Computed values

Compound, Symmetry, Functional, Result
Hf2WC3, "C2/m, #12", r2SCAN, unit cell volume 278.6 Å³; number of atoms in the cell 24; volume per atom 11.61 Å³
Rh4Be3Al, "Im-3m, #229", r2SCAN, conventional cell volume (16 atoms) 181.0 Å³